## Co₃Ni₁₂Cu (P4/mmm)
r2SCAN meta-GGA results
magnetic moment: 0.89 μB/atom